Calculations on the nitrogen self-interstitial in alpha-CN2Sr (at the allowed chemical potentials that minimize its formation energy) with r²SCAN with HSE06 band edges yield a charge-state +1 formation energy (EF at the VB maximum) of 2.26 eV, a charge-state 0 formation energy (EF at the VB maximum) of 4.23 eV, a charge-state -1 formation energy (EF at the VB maximum) of 6.89 eV, a charge-state -2 formation energy (EF at the VB maximum) of 10.24 eV and a charge-state -3 formation energy (EF at the VB maximum) of 14.70 eV.
With r²SCAN with HSE06 band edges, we obtain for a lead dopant on a bismuth site in Bi2O6Se (Ccce) (atomic chemical potentials pinned by the products of host decomposition) (remark: further charges may be stable) a charge-state -1 formation energy (EF at the VB maximum) of 2.38 eV.
Calculations on a carbon dopant on an arsenic site in AsBiIr2Ti2 (Pm) (lattice site 1a (0.99 0 0.51), growth environment most favourable for its incorporation) with r²SCAN with HSE06 band edges (remark: further charges may be stable) yield a charge-state 0 formation energy (EF at the VB maximum) of 5.29 eV and a charge-state -1 formation energy (EF at the VB maximum) of 5.60 eV.
Calculations on Zn on Cu's site in CuMgInTe3 (Cm) (in the growth that favours it most) with r²SCAN+rVV10 with HSE06 band edges yield a charge-state +1 formation energy (EF at the VB maximum) of -0.45 eV, a charge-state 0 formation energy (EF at the VB maximum) of 0.96 eV and a charge-state -1 formation energy (EF at the VB maximum) of 2.54 eV.
With r²SCAN with HSE06 band edges, we obtain for Li on Cd's site in CdGa4As4S (R3m) (in the growth that favours it most) a charge-state 0 formation energy (EF at the VB maximum) of 0.76 eV and a charge-state -1 formation energy (EF at the VB maximum) of 0.79 eV.
With r²SCAN with HSE06 band edges, we obtain for Ga on Cu's site in CuGaTeS (Cc) (in the growth that favours it most) (remark: further charges may be stable) a charge-state +2 formation energy (EF at the VB maximum) of -0.13 eV, a charge-state 0 formation energy (EF at the VB maximum) of 1.79 eV, a charge-state -1 formation energy (EF at the VB maximum) of 3.57 eV and a charge-state -2 formation energy (EF at the VB maximum) of 5.24 eV.
Calculations on the barium self-interstitial in beta-BaF6Zr (at the allowed chemical potentials that minimize its formation energy) with r²SCAN with HSE06 band edges (remark: further charges may be stable) yield a charge-state +2 formation energy (EF at the VB maximum) of -8.92 eV, a charge-state +1 formation energy (EF at the VB maximum) of -1.63 eV and a charge-state 0 formation energy (EF at the VB maximum) of 6.04 eV.
Calculations on Bi on Ta's site in BiTaO4 (Pnna) (in the growth that favours it most) with r²SCAN with HSE06 band edges (remark: further charges may be stable) yield a charge-state +2 formation energy (EF at the VB maximum) of 0.62 eV, a charge-state 0 formation energy (EF at the VB maximum) of 1.20 eV, a charge-state -1 formation energy (EF at the VB maximum) of 3.65 eV and a charge-state -2 formation energy (EF at the VB maximum) of 5.79 eV.
With r²SCAN with HSE06 band edges, we obtain for a dysprosium dopant on a zinc site in Mg5O6Zn (C2/m) (at the allowed chemical potentials that minimize its formation energy) a charge-state +1 formation energy (EF at the VB maximum) of -1.53 eV and a charge-state 0 formation energy (EF at the VB maximum) of 3.93 eV.
Calculations on a hydrogen interstitial in Al2C3N6 (R-3c) (at the allowed chemical potentials that minimize its formation energy) with r²SCAN with HSE06 band edges yield a charge-state +1 formation energy (EF at the VB maximum) of -0.79 eV, a charge-state 0 formation energy (EF at the VB maximum) of 2.30 eV and a charge-state -1 formation energy (EF at the VB maximum) of 4.43 eV.
With r²SCAN with HSE06 band edges, we obtain for a carbon dopant on an oxygen site in BaO5Ti2 (Pnma) (4c site at fractional coordinates (0.33, 0.25, 0.07), growth optimized for forming this defect) (remark: further charges may be stable) a charge-state 0 formation energy (EF at the VB maximum) of 4.23 eV and a charge-state -1 formation energy (EF at the VB maximum) of 7.23 eV.
Calculations on Pm on Na's site in KNa2BO3 (Pmmn) (in the growth that favours it most) with r²SCAN with HSE06 band edges (remark: further charges may be stable) yield a charge-state +2 formation energy (EF at the VB maximum) of -3.88 eV, a charge-state +1 formation energy (EF at the VB maximum) of -0.40 eV and a charge-state 0 formation energy (EF at the VB maximum) of 3.99 eV.
With r²SCAN with HSE06 band edges, we obtain for a tungsten dopant on a tantalum site in S3TaTl (Pnma) (at the allowed chemical potentials that minimize its formation energy) a charge-state +1 formation energy (EF at the VB maximum) of 0.37 eV, a charge-state 0 formation energy (EF at the VB maximum) of 1.10 eV and a charge-state -1 formation energy (EF at the VB maximum) of 2.14 eV.
Calculations on Cl on O's site in K2TiO3 (Cmcm) (site 4c at 0 0.84 0.25, in the growth that favours it most) with r²SCAN with HSE06 band edges yield a charge-state 0 formation energy (EF at the VB maximum) of 2.19 eV and a charge-state -1 formation energy (EF at the VB maximum) of 7.29 eV.
With r²SCAN with HSE06 band edges, we obtain for a silver-on-zinc antisite in Ag2In2S5Zn (Cm) (at the allowed chemical potentials that minimize its formation energy) a charge-state 0 formation energy (EF at the VB maximum) of 0.55 eV and a charge-state -1 formation energy (EF at the VB maximum) of 0.75 eV.
Calculations on the tellurium self-interstitial in In2Se2Te (I41md) (at the allowed chemical potentials that minimize its formation energy) with r²SCAN+rVV10 with HSE06 band edges (remark: further charges may be stable) yield a charge-state +3 formation energy (EF at the VB maximum) of 0.20 eV, a charge-state +2 formation energy (EF at the VB maximum) of -0.20 eV and a charge-state +1 formation energy (EF at the VB maximum) of 0.48 eV.